Computed values

r²SCAN run on BaAgScTe₃ (space group Cmcm, orthorhombic) finished: cell volume V = 744.0 Å³, number of formula units Z = 4
MACE-MPA-0 (machine-learned potential) run on ordered Mo₀.₅W₀.₅B (space group I4₁md, tetragonal) finished: unit cell volume (16 atoms) = 167.6 Å³
r2SCAN+rVV10 run on K₂CrS₄ (space group Pnma, orthorhombic) finished: unit cell volume (Z = 4) = 708.1 Å³
PET-OMAD-S (machine-learned potential) run on NbAs (space group P63/mmc) finished: unit cell volume = 69.59 Å³, number of atoms in the cell = 4, volume per atom = 17.40 Å³